We ran r2SCAN shifted to the HSE06 gap on Ba2Ag2CuMgF14 in C2/c and found that its refractive index at 589 nm (along b) is 1.44, its refractive index at 589 nm (at 41° from c) is 1.69 and its refractive index at 589 nm (at 41° from a) is 1.95.